{"formula": "Fe₃CaSi₂", "sg": "P6₃/mmc, hexagonal", "xc": "DFT-r2SCAN", "mean Bader basin volume (Ca) [Å³]": 14.2, "mean Bader basin volume (Fe) [Å³]": 13.5, "mean Bader basin volume (Si) [Å³]": 19.8}